DFT results

r²SCAN run on Nb2Mo [I4/mmm] finished: magnetic moment = 0.00 μB/atom
r²SCAN run on CuNiSe2 [#2] finished: magnetic moment = 0.00 μB/atom
r²SCAN run on Hf3TiRh2 [#123] finished: magnetic moment = 0.00 μB/atom
r²SCAN run on CeCoSi [#129] finished: magnetic moment = 0.12 μB/atom
r²SCAN run on NbCo4P2 [#136] finished: magnetic moment = 0.00 μB/atom
r²SCAN run on Rb3GdSi2O7 [P63/mmc] finished: magnetic moment = 0.54 μB/atom
r²SCAN run on MnCoPtAl [#216] finished: magnetic moment = 1.25 μB/atom
r²SCAN+rVV10 run on Al5As4P [#119] finished: magnetic moment = 0.00 μB/atom
r²SCAN run on Ru6ZnGa5 [#65] finished: magnetic moment = 0.20 μB/atom
r²SCAN run on MnAg2AuS4 [#121], ε_biax = +1% in the (001) plane finished: magnetic moment = 0.26 μB/atom
r²SCAN run on Zr4Nb3Pb [#229] finished: magnetic moment = 0.41 μB/atom
r²SCAN run on bismuth cobaltite [#62] finished: magnetic moment = 0.00 μB/atom
PBEsol+SOC run on LuDyO4 [Cm] finished: magnetic moment = 0.82 μB/atom
r²SCAN run on NaPd3 [#194] (remark: the magnetic order is undecided) finished: magnetic moment = 0.13 μB/atom
HSE06 run on CuBe2BS4 [#121] finished: magnetic moment = 0.00 μB/atom
r²SCAN run on TiAuIn [P63/mmc] finished: magnetic moment = 0.00 μB/atom
r²SCAN run on TmZr5 [#189] (remark: 4f moments left out) finished: magnetic moment = 0.00 μB/atom
r²SCAN run on Mn7GaN2 [#123] finished: magnetic moment = 0.99 μB/atom [measured: Mn3.5Ga0.5N (alloy, perovskite, Pm-3m): saturation moment per atom = 0.143 μB (0 K)]
r²SCAN+rVV10 run on Pd3Sn2S2 [#166] finished: magnetic moment = 0.00 μB/atom
r²SCAN+U run on Eu2MoO4 [Pbca] (remark: the magnetic order is undecided) finished: magnetic moment = 0.00 μB/atom
WC run on Sc4TiNbIn6 [I4/mmm] (remark: doubtful) finished: magnetic moment = 0.00 μB/atom
HSE06 run on ScGaN2 [#26] finished: magnetic moment = 0.00 μB/atom
HSE06 run on CoRh2Zn [#65], in the unit cell of IrRh2Zn finished: magnetic moment = 0.96 μB/atom
r²SCAN run on BaAg(CO3)2 [#15] finished: magnetic moment = 0.00 μB/atom
r²SCAN run on Co3MnSe2S6 [R-3] finished: magnetic moment = 0.67 μB/atom
HSE06 run on BeSnAsP [Cc] finished: magnetic moment = 0.00 μB/atom
r²SCAN run on Al8Hf3N12 [#157] finished: magnetic moment = 0.00 μB/atom
r²SCAN run on Tm2RuZn3 [#166] (remark: 4f moments left out) finished: magnetic moment = 0.00 μB/atom
r²SCAN run on Sc2Pd2Tl [Cmmm] finished: magnetic moment = 0.00 μB/atom
BLYP run on TaCoNiGa [#216], in the unit cell of TaCoNiAl finished: magnetic moment = 0.13 μB/atom
r²SCAN run on ScTi4N5 [#12] finished: magnetic moment = 0.00 μB/atom
r²SCAN run on ZnBiSb [#92] finished: magnetic moment = 0.00 μB/atom